First-principles data

Sr₄CuAu₃ (space group Pmm2) / DFT-r2SCAN / Vzz at the Cu nucleus -3.50 ×10²¹ V/m² / quadrupole asymmetry parameter for copper 0.95 / modulus of the copper nuclear quadrupole coupling e²Qq/h 18.6 MHz / highest Cu NQR frequency 10.6 MHz
Hf3TiV8 (space group Cm) / DFT-r2SCAN / Vzz at the Ti nucleus -2.81 ×10²¹ V/m² / quadrupole asymmetry parameter for titanium 0.22 / modulus of the titanium nuclear quadrupole coupling e²Qq/h 16.8 MHz / highest Ti NQR frequency 3.58 MHz